According to HSE (33% exact exchange) defect energies in mass action, GaSb doped to 10^20.03 cm⁻³ with zinc, grown at 675 °C in 10^−3 bar of hydrogen with the anion chemical potential a fraction 0.85 of the way from the anion-poor to the anion-rich limit, and subsequently annealed at 400 °C has a log10 of the holes per cm³ of 20.03 and a supersaturation of -0.312 eV.
According to HSE06 defect energies in mass action, WSe2, doped with 10^20.51 cm⁻³ Nb, grown at 1100 °C with anion share 0.55 has a log10 of the holes per cm³ of 20.51, a log10 of the solubility per cm³ of 21.03 and a supersaturation of -0.347 eV.